## monoclinic Bi<sub>2</sub>Sn<sub>4</sub>Ba (C2/m)
r²SCAN+rVV10 results
energy above hull (E<sub>hull</sub>): 140 meV/atom
cohesive energy of the solid: 3.24 eV atom⁻¹
DOS(E<sub>F</sub>): 0.39 per eV per atom
bare electronic specific heat coefficient γ: 6.51 mJ/(mol K²)
mass density: 7.91 g/cm³
spin-orbit-corrected formation energy per atom: -0.211 eV atom⁻¹